Computed values

Ir₄P₃N₅ (space group #1); HSE06; unit cell volume 134.1 Å³; number of formula units Z 1; volume per atom 11.18 Å³
Co₄Ir (space group #74); r2SCAN; unit cell volume 233.4 Å³; number of formula units Z 4